DFT results

formula, space group, method, result
tetragonal GaIn2Hf, "I4/mmm, no. 139", r²SCAN, cohesive energy 3.76 eV/atom; density of states at the Fermi energy 0.25 per eV per atom; band-structure Sommerfeld coefficient γ_band 2.40 mJ/(mol K²); ρ 9.79 g/cm3; formation enthalpy with spin-orbit coupling -0.265 eV/atom
Mg30MnAlO32, P4/mmm, r²SCAN+U, E_hull 54 meV per atom; density of states at the Fermi energy 0.02 per eV per atom; band-structure Sommerfeld coefficient γ_band 3.2 mJ/(mol K²); ρ 3.68 g/cm3
orthorhombic Al6Rh, "Cmcm, no. 63", r²SCAN, E_hull 55 meV per atom; cohesive energy 4.21 eV/atom; density of states at the Fermi energy 0.35 per eV per atom; band-structure Sommerfeld coefficient γ_band 5.74 mJ/(mol K²); ρ 4.04 g/cm3
orthorhombic Te2SO7, "Pmn21, no. 31", r²SCAN+rVV10, entropy of lattice vibrations at 50 K 20 J/(mol K); entropy of lattice vibrations at 100 K 61 J/(mol K); entropy of lattice vibrations at 200 K 138 J/(mol K); entropy of lattice vibrations at 298 K 200 J/(mol K); entropy of lattice vibrations at 600 K 340 J/(mol K); entropy of lattice vibrations at 1000 K 458 J/(mol K)